PBEsol+DMFT predicts that Ti3Te4 [R-3m] has an electronic heat capacity coefficient of 66.080 mJ/(mol K²). PBEsol+DMFT gives Ba2NbSnO6 [P4/mmm] an electronic heat capacity coefficient of 20.04 mJ/(mol K²).